Computed values

According to r2SCAN with spin–orbit coupling, Cu2MgSiS4 [I-42m] has an energy separation of the spin-split valence bands of 0.00 meV, a linear-in-k valence-band spin-splitting parameter of 0.09 eV Å and a SOC-induced conduction-band spin splitting of 0.00 meV.

At the r2SCAN with spin–orbit coupling level, SrHfN2 [P4/nmm, tetragonal] shows an energy separation of the spin-split valence bands of 0.00 meV, a linear-in-k valence-band spin-splitting parameter of 0.00 eV Å, a SOC-induced conduction-band spin splitting of 0.00 meV and a spin-splitting coefficient α_CB of 0.00 eV Å.

According to r2SCAN with spin–orbit coupling, Ca4SnSe5 [C2/m, monoclinic] has an energy separation of the spin-split valence bands of 0.00 meV, a linear-in-k valence-band spin-splitting parameter of 0.00 eV Å, a SOC-induced conduction-band spin splitting of 0.00 meV and a spin-splitting coefficient α_CB of 0.00 eV Å.

According to r2SCAN with spin–orbit coupling, La3Mg2Sb3O14 [R-3m, rhombohedral] has an energy separation of the spin-split valence bands of 0.00 meV, a linear-in-k valence-band spin-splitting parameter of 0.00 eV Å, a SOC-induced conduction-band spin splitting of 0.00 meV and a spin-splitting coefficient α_CB of 0.00 eV Å.

At the r2SCAN with spin–orbit coupling level, Ca3Rh2H12 [P-3m1] shows an energy separation of the spin-split valence bands of 0.00 meV, a linear-in-k valence-band spin-splitting parameter of 0.00 eV Å, a SOC-induced conduction-band spin splitting of 0.00 meV and a spin-splitting coefficient α_CB of 0.00 eV Å.

At the r2SCAN with spin–orbit coupling level, CaGaSbO5 [C2/c] shows an energy separation of the spin-split valence bands of 0.00 meV, a linear-in-k valence-band spin-splitting parameter of 0.00 eV Å, a SOC-induced conduction-band spin splitting of 0.00 meV and a spin-splitting coefficient α_CB of 0.00 eV Å.

At the r2SCAN with spin–orbit coupling level, Ba3SrSb2O9 [P-1] shows an energy separation of the spin-split valence bands of 0.00 meV, a linear-in-k valence-band spin-splitting parameter of 0.00 eV Å, a SOC-induced conduction-band spin splitting of 0.00 meV and a spin-splitting coefficient α_CB of 0.00 eV Å.

According to r2SCAN with spin–orbit coupling, cubic ye'elimite (Ca4Al6O12(SO4)) [I-43m, cubic] has an energy separation of the spin-split valence bands of 0.00 meV and a SOC-induced conduction-band spin splitting of 0.00 meV.

According to r2SCAN with spin–orbit coupling, LuBiO4 [I41/a, tetragonal] has an energy separation of the spin-split valence bands of 0.00 meV, a linear-in-k valence-band spin-splitting parameter of 0.00 eV Å, a SOC-induced conduction-band spin splitting of 0.00 meV and a spin-splitting coefficient α_CB of 0.00 eV Å.

At the r2SCAN with spin–orbit coupling level, NaSc2PaS6 [R3, rhombohedral] shows an energy separation of the spin-split valence bands of 18 meV, a linear-in-k valence-band spin-splitting parameter of 0.22 eV Å and a SOC-induced conduction-band spin splitting of 69 meV.

At the r2SCAN with spin–orbit coupling level, BiTiAsO5 [P-1, triclinic] shows an energy separation of the spin-split valence bands of 0.00 meV, a linear-in-k valence-band spin-splitting parameter of 0.00 eV Å, a SOC-induced conduction-band spin splitting of 0.00 meV and a spin-splitting coefficient α_CB of 0.00 eV Å.

At the r2SCAN with spin–orbit coupling level, NaSr3TaS6 [R-3c, rhombohedral] shows an energy separation of the spin-split valence bands of 0.00 meV, a linear-in-k valence-band spin-splitting parameter of 0.00 eV Å, a SOC-induced conduction-band spin splitting of 0.00 meV and a spin-splitting coefficient α_CB of 0.00 eV Å.

According to r2SCAN with spin–orbit coupling, K3AgH4 [Imm2, orthorhombic] has an energy separation of the spin-split valence bands of 4 meV, a SOC-induced conduction-band spin splitting of 0.00 meV and a spin-splitting coefficient α_CB of 0.06 eV Å.

At the r2SCAN with spin–orbit coupling level, La2WO6 [P212121] shows an energy separation of the spin-split valence bands of 0.00 meV, a linear-in-k valence-band spin-splitting parameter of 0.05 eV Å and a SOC-induced conduction-band spin splitting of 0.00 meV.

According to r2SCAN with spin–orbit coupling, 3R-WS2 has an energy separation of the spin-split valence bands of 0.00 meV and a SOC-induced conduction-band spin splitting of 210 meV.

According to r2SCAN with spin–orbit coupling, TlThBr5 [Immm, orthorhombic] has an energy separation of the spin-split valence bands of 0.00 meV, a linear-in-k valence-band spin-splitting parameter of 0.00 eV Å, a SOC-induced conduction-band spin splitting of 0.00 meV and a spin-splitting coefficient α_CB of 0.00 eV Å.